First-principles data

| formula | symmetry | theory | result |
|---|---|---|---|
| Au4AlGa3Te8 | No. 1 | PBEsol | conventional cell volume 472.2 Å³; number of formula units Z 1 |
| PdAu | No. 227 | MACE-MPA-0 (machine-learned potential) | conventional cell volume (Z = 16) 533.1 Å³ |
| RbLiBaCl4 | P21/m | r2SCAN+rVV10 | conventional cell volume 382.8 Å³; number of formula units Z 2; volume per atom 27.34 Å³ |
| PtCo5Al6 | No. 65 | EAM (force field) | conventional cell volume 317.7 Å³; number of formula units Z 2 |
| Ag2InSbSe4 | No. 69 | PBEsol | conventional cell volume (32 atoms) 713.3 Å³ |
| K3PdH5 | No. 127 | PBE | conventional cell volume 324.5 Å³; number of formula units Z 2; volume per atom 18.03 Å³ |
| MoTeO6 | No. 7 | r²SCAN | conventional cell volume (Z = 2) 193.3 Å³ |
| hcp Co | P63/mmc | vdW-DF-cx | conventional cell volume (2 atoms) 20.90 Å³ |
| Sr2HgO2At2 | C2/m | r2SCAN+rVV10 | conventional cell volume 378.4 Å³; number of formula units Z 2 |
| Cs4SrCaMg2Bi4 | No. 1 | r²SCAN | conventional cell volume 1039 Å³; number of formula units Z 2; volume per atom 43.29 Å³ |
| InGa2Al2P5 | Cm | r²SCAN | conventional cell volume 427.3 Å³; number of formula units Z 2 |
| wurtzite GaP | - | GFN1-xTB (tight binding) | conventional cell volume (4 atoms) 90.14 Å³ |
| Li4Mg2AlSi | No. 166 | HSE06 | conventional cell volume (hexagonal axes, Z = 3) 409.0 Å³ |
| LaLuAl2O6 | No. 164 | MACE-MPA-0 (machine-learned potential) | conventional cell volume (Z = 1) 124.8 Å³; volume per atom 12.48 Å³ |
| YB5O9 | No. 14 | r²SCAN | conventional cell volume (Z = 4) 554.4 Å³ |
| Mg2GeO4 | No. 227 | MACE-MPA-0 (machine-learned potential) | conventional cell volume (56 atoms) 587.8 Å³ |